DFT results

When CoCa₃O [Pm3̄m, No. 221] (FM configuration) is calculated with optPBE-vdW, the calculated band gap is 0.0 eV.
When RbN2 [Immm] is calculated with r2SCAN meta-GGA, the bulk modulus is 20 GPa.
When Pd₂LaGe₂ [P4/nmm, No. 129] is calculated with r2SCAN meta-GGA, the width of hyperbolic range is 0.00 eV and the mean interband ε2 from 800 to 2500 nm is 34.
When the As_N-Al_Ga associate in GaN is calculated with HSE06 hybrid DFT, the net spin moment (charge +1) is 1 μB and the net spin moment (charge 0) is 0 μB.